Compound	Symmetry	Functional	Remark	Result
NaPt8	C2/m, No. 12	DFT-r2SCAN	-	cell volume V 1101 Å³; number of atoms in the cell 72
GeCP2H5I3	Amm2	PET-OMAD-S (machine-learned potential)	doubtful: it relaxed to a cell whose proportions differ from the given one's by over 8%	conventional cell volume (24 atoms) 525.1 Å³